Calculated properties

SevenNet-0 (machine-learned potential) run on (110) ScNbRuRh surface [F4̄3m, no. 216], t_film = 8.9 Å finished: surface energy = 1.3 J/m²